DFT results

Formula & Symmetry & Theory & Result \\
\hline
Cs$_{2}$PbGeI$_{6}$ & #26 & DFT-LDA & volume of the conventional unit cell (20 atoms) 786.3 Å³; volume per atom 39.32 Å³ \\
TiTa3Nb2C6 & P3m1 & MACE-MPA-0 (machine-learned potential) & volume of the conventional unit cell 133.2 Å³; number of formula units Z 1 \\
Ag2ScAlSTe3 & P1 & r2SCAN meta-GGA & volume of the conventional unit cell 236.3 Å³; number of formula units Z 1 \\
ScZnGaAl & #47 & r2SCAN meta-GGA & volume of the conventional unit cell 66.24 Å³; number of atoms in the cell 4 \\
TaSi$_{2}$C$_{3}$ & #156 & DFT (PBEsol) & volume of the conventional unit cell 69.32 Å³; number of atoms in the cell 6 \\
CdGeFe$_{2}$O$_{5}$ & #11 & PBE+U & volume of the conventional unit cell (Z = 2) 229.7 Å³ \\
LiTiF$_{4}$ & #88 & r2SCAN+U & volume of the conventional unit cell (Z = 4) 238.3 Å³; volume per atom 9.930 Å³ \\
ZnSnSi2O6 & R-3 & rev-vdW-DF2 & volume of the conventional unit cell (hexagonal axes) 759.1 Å³; number of formula units Z 6 \\
C$_{14}$H$_{4}$Te$_{12}$ & #2 & rVV10 & volume of the conventional unit cell (30 atoms) 628.1 Å³; volume per atom 20.94 Å³ \\
rocksalt strontia & - & WC & volume of the conventional unit cell (Z = 4) 134.7 Å³; volume per atom 16.84 Å³ \\
cubic silver orthophosphate & - & DFT (PBEsol) & volume of the conventional unit cell 213.0 Å³; number of formula units Z 2 \\
Ta3W2Nb & P4/mmm & r2SCAN meta-GGA & volume of the conventional unit cell 103.2 Å³; number of formula units Z 1 \\
vanadium dioxide (VO$_{2}$) & #14 & PET-OMat-S (machine-learned potential) & volume of the conventional unit cell 116.3 Å³; number of atoms in the cell 12 \\
ScZn3 & Pm-3m & MACE-MPA-0 (machine-learned potential) & volume of the conventional unit cell 67.39 Å³; number of atoms in the cell 4 \\
In$_{3}$Ga$_{2}$P$_{2}$Sb$_{3}$ & #5 & DFT (PBEsol) & volume of the conventional unit cell (20 atoms) 563.2 Å³; volume per atom 28.16 Å³ \\
Zr$_{3}$IBr$_{7}$ & #156 & r2SCAN+rVV10 & volume of the conventional unit cell 331.1 Å³; number of formula units Z 1 \\
fluorite-type CoSi2 & Fm-3m & LAK & volume of the conventional unit cell 153.1 Å³; number of formula units Z 4 \\
Ga$_{2}$SiGeO$_{6}$ & #157 & SCAN+rVV10 & volume of the conventional unit cell 119.1 Å³; number of atoms in the cell 10; volume per atom 11.91 Å³ \\
Sr3Cu2Zn2As4 & P-3m1 & r2SCAN meta-GGA & volume of the conventional unit cell (Z = 1) 245.7 Å³ \\
Zr$_{2}$Au$_{4}$Mg$_{3}$ & #164 & r2SCAN meta-GGA & volume of the conventional unit cell (9 atoms) 172.0 Å³ \\
InGaAl3O8 & Cm & DFT (PBEsol) & volume of the conventional unit cell 269.7 Å³; number of formula units Z 2; volume per atom 10.37 Å³ \\
Nb2W & I4/mmm & MACE-MPA-0 (machine-learned potential) & volume of the conventional unit cell 104.3 Å³; number of atoms in the cell 6 \\
Au$_{2}$CuPbTe$_{4}$ & #121 & HSE12 & volume of the conventional unit cell 494.0 Å³; number of formula units Z 2 \\
Nb & Im-3m & r2SCAN meta-GGA & volume of the conventional unit cell (2 atoms) 36.06 Å³ \\